First-principles data

Compound; Space group; System; Theory; Frequency at 50% cumulative lattice thermal conductivity for 100 nm grains [cm^-1]; Frequency at 90% cumulative lattice thermal conductivity for 100 nm grains [cm^-1]
TaOI2; C2/m; at 600 K; r²SCAN+rVV10; 75; 460
rhombohedral ZnMgSeS; R3m; absolute temperature 600 K; r²SCAN; 70; 154
orthorhombic IrS2; Pnma; absolute temperature 300 K; r²SCAN; 100; 160
orthorhombic FeP4; C2221; absolute temperature 600 K; r²SCAN; 163; 268